Calculations on TiGaSn (space group No. 70) with DFT (r2SCAN) yield a cell volume V (48 atoms) of 994.6 Å³ and a volume per atom of 20.72 Å³.